DFT results

crystal & space group & system & theory & remark & result \\
\hline
La6Se5S & C2/m, #12 & - & r²SCAN+rVV10 & - & permittivity at 633 nm (ε1) -1.7; permittivity at 633 nm (ε2) 2.2 \\
Tutton salt Rb2Mn(SO4)2·6H2O & - & (10-2) surface plane, top layer H, then H and H & r²SCAN+U & - & empty surface states below conduction bottom 0.11 eV; tensile surface stress averaged over directions 0.4 N/m \\
LaTiNi & Pnma, #62 & - & r²SCAN+rVV10 & - & density of states within about 0.4 eV of the Fermi level 0.966 states/eV per atom \\
CaIrIn2 & Cmcm & - & r2SCAN meta-GGA & - & shear modulus 28.0 GPa; Young's modulus 74.9 GPa; Poisson ratio 0.34; density 8.58 g/cm³; hydrostatic bulk modulus 75.6 GPa; universal anisotropy index 2.9 \\
Ba3ZnTe2S3 & P63/m, #176 & (10-10) surface plane & r²SCAN+rVV10 & - & surface ionization energy 3.73 eV \\
YCuW2O8 & P2/c, #13 & at 300 K & r2SCAN meta-GGA & - & median free path (heat carriers) 4.3 nm; median speed (heat carriers) 2.0 km/s; median lifetime (heat carriers) 2.6 ps \\
MgCu3B & P63/mmc & - & TASK & - & density of states within about 0.2 eV of the Fermi level 0.179 states/eV per atom \\
GaRuNbO6 & P21/c, #14 & no spin & r2SCAN meta-GGA & - & density 6.15 g/cm³; cohesive energy 5.62 eV/atom; states at Fermi level 0.222 per eV per atom \\
Ag2F(01-11)/CoSi(110) stack & - & - & r²SCAN+rVV10 & - & work of separation 1.78 J/m²; shortest distance across 1.73 Å; contact potential -0.33 eV \\
SnGe3Si6 & R3m & - & rSCAN & doubtful: it includes the strain energy of another functional's geometry & formation energy 0.07 eV/atom \\
LaRhF7 & P21/c, #14 & - & r2SCAN meta-GGA & - & field gradient Vzz (La) -10.6 ×10²¹ V/m²; field gradient's asymmetry (La) 0.59; quadrupole coupling size (La) 52.6 MHz; highest NQR line (La) 10.8 MHz; field gradient Vzz (Rh) -24.9 ×10²¹ V/m²; field gradient's asymmetry (Rh) 0.02 \\
CsCrCl3 & C2/c, #15 & - & r²SCAN+U+rVV10 & - & energy above hull 0.0 meV/atom; density 3.53 g/cm³ \\
CaAuP & P63/mmc, #194 & - & r²SCAN with spin–orbit coupling & The undoped crystal's own electrons and holes change the coefficient by 10 μV/K or more up to 10²⁰ per cm³ at 300 K, up to 10²⁰ at 600 K and up to 10²⁰ at 900 K, and the second set's often at heavier doping and lower temperature too. Those values, of which some even have their sign reversed, hang on the overlap, and on giving electrons and holes the same relaxation time. r2SCAN can close a real gap & undoped Seebeck coefficient (a, 300 K) 2 μV/K; undoped Seebeck coefficient (a, 600 K) -16 μV/K; undoped Seebeck coefficient (a, 900 K) -17 μV/K; undoped Seebeck coefficient (c, 300 K) -98 μV/K; undoped Seebeck coefficient (c, 600 K) -158 μV/K; undoped Seebeck coefficient (c, 900 K) -193 μV/K \\
C13H8Br2INO & P-1 & - & HSE06 hybrid DFT & - & calculated least direct gap 2.81 eV; calculated band gap with spin-orbit coupling 2.77 eV; calculated least direct gap with spin-orbit coupling 2.79 eV \\
LiHfRhSn & F-43m, #216 & - & HSE06 hybrid DFT & - & calculated band gap 1.78 eV \\
Sr2CoRuO6 & C2/m, #12 & neutral oxygen vacancy defect & r2SCAN meta-GGA & - & change of the net moment by a vacancy 1.97 μB \\
ordered GaSe0.75S0.25 & C2/m, #12 & sheet, 1 layer & MACE-MPA-0+D3(BJ) (machine-learned potential) & - & cleavage energy 0.33 J/m2 \\
half-Heusler ScPtSb & F-43m & - & HSE06 with spin–orbit coupling & - & undoped Seebeck coefficient (600 K) 301 μV/K; undoped Seebeck coefficient (900 K) 178 μV/K \\
VPt contact to AlAs(001) & - & - & r²SCAN with HSE06 band edges & this method failed its lab check & electron barrier 0.83 eV; hole barrier 1.16 eV \\
tetragonal SrWO4 & - & oxygen interstitial & HSE06 hybrid DFT & - & transition level above valence band (+1/0) 1.11 eV; transition level below conduction band (+1/0) 4.94 eV; transition level above valence band (0/-1) 3.25 eV; transition level below conduction band (0/-1) 2.80 eV; transition level above valence band (-1/-2) 3.39 eV; transition level below conduction band (-1/-2) 2.66 eV \\
ScMg2CSb & P4/mmm, #123 & - & r2SCAN meta-GGA & - & quadrupole coupling size (Sb) 43.4 MHz; highest NQR line (Sb) 13.0 MHz \\
NiSi2(110)/CaBr2(110) stack & - & - & r²SCAN+rVV10 & this method failed a lab check: work of separation & work of separation 0.222 J/m² \\
Y3Ni8Pt & R3m, #160 & - & r2SCAN meta-GGA & - & site moments (Pt) 0.05 μB \\
2H-MoSeS & P63mc, #186 & substitutional nitrogen on the sulfur site & r²SCAN+rVV10 with HSE06 band edges & - & transition level above valence band (0/-1) 0.32 eV; transition level below conduction band (0/-1) 1.04 eV \\